First-principles data

Within PET-OMat-S (machine-learned potential), MnNi2Pd2Cu3 (P4mm) is found to have a cell volume (Z = 1) of 101.1 Å³ and a volume per atom of 12.64 Å³.

Within r2SCAN meta-GGA, SiGeC2 (P-4m2) is found to have a cell volume of 88.80 Å³ and a number of formula units Z of 2.

Ta2VMo3 (R-3m) was studied in PET-OMAD-S (machine-learned potential), where its cell volume (hexagonal axes) equals 289.5 Å³ and its number of formula units Z equals 3.

Within PET-MAD-S 1.6 (machine-learned potential), C15 TaV2 (Fd-3m) is found to have a cell volume of 357.9 Å³, a number of atoms in the cell of 24 and a volume per atom of 14.91 Å³.

Within DFT (PBE), Ca2PbF6 (P-3m1) is found to have a cell volume (9 atoms) of 137.3 Å³ and a volume per atom of 15.25 Å³.

Within EAM (force field), WMo (P4/nmm) is found to have a cell volume of 63.29 Å³ and a number of formula units Z of 2.

Within r2SCAN meta-GGA, Ti2Re (P-3m1) is found to have a cell volume of 46.80 Å³ and a number of atoms in the cell of 3.

Within r2SCAN meta-GGA, La2MnRh3Ge4 (P-4m2) is found to have a cell volume of 188.1 Å³ and a number of formula units Z of 1.

Within r2SCAN meta-GGA, Ca3NbO5 (P21/c) is found to have a cell volume (Z = 8) of 944.6 Å³.

Within MACE-MPA-0 (machine-learned potential), Co4GaGe3 (R3) is found to have a cell volume (hexagonal axes, 24 atoms) of 297.4 Å³.

Within r2SCAN meta-GGA, ordered Ga0.25Al0.75As0.5Sb0.5 (P3m1) is found to have a cell volume of 208.7 Å³ and a number of atoms in the cell of 8.

Within CHGNet 0.3.0 (machine-learned potential), lutetium nickel borocarbide (I4/mmm) is found to have a cell volume of 125.3 Å³ and a number of formula units Z of 2.

Within r2SCAN meta-GGA, RhNi2Al4 (C2/m) is found to have a cell volume (14 atoms) of 188.3 Å³ and a volume per atom of 13.45 Å³.

Within mBEEF, HgBe3S3Se (Pmm2) is found to have a cell volume of 140.2 Å³ and a number of formula units Z of 1.

Within r2SCAN meta-GGA, titanium dioxide (Pnma) is found to have a cell volume (Z = 4) of 117.0 Å³.

Within r2SCAN meta-GGA, Ni2Rh3Si3 (Pbam) is found to have a cell volume (16 atoms) of 199.7 Å³ and a volume per atom of 12.48 Å³.